Calculated properties

CoVSe4 (Cm)
functional: r2SCAN+rVV10
⟨V_Bader⟩(Co): 10.1 Å3
⟨V_Bader⟩(V): 9.2 Å3
⟨V_Bader⟩(Se): 24.1 Å3